Q: What does HSE06 give for ErWB4 (Pbam, no. 55) (remark: 4f levels left out)?
A: The theoretical VBM–CBM gap is 0.4 eV.

Q: What does HSE06 give for MgHgSb4 (F222, no. 22)?
A: The theoretical VBM–CBM gap is 0.5 eV.

Q: What does rVV10 give for beta-CdTeO3 (Pnma, no. 62)?
A: The theoretical VBM–CBM gap is 2.5 eV.
In experiments on CdTeO3 (phase not stated), the band gap is 3.9 eV (direct).

Task: estimate the HSE06 result for Zn2Si2AsP3 (C2, no. 5).
Answer: theoretical VBM–CBM gap 1.9 eV